cubic Na15Ge4 (space group I-43d)
functional: DFT (r2SCAN)
conventional cell volume (76 atoms): 1990 Å³
volume per atom: 26.19 Å³

orthorhombic Nb2Au (space group Fmmm)
functional: DFT (r2SCAN)
conventional cell volume: 211.2 Å³
number of atoms in the cell: 12

tetragonal Si3ZrO8 (space group P-42m)
functional: SCAN+rVV10
remark: doubtful: it relaxed to a cell whose proportions differ from the given one's by over 8%
conventional cell volume: 122.0 Å³
number of atoms in the cell: 12

hexagonal TaMo3S8 (space group P-6m2)
functional: r2SCAN+D3(BJ)
conventional cell volume (12 atoms): 219.2 Å³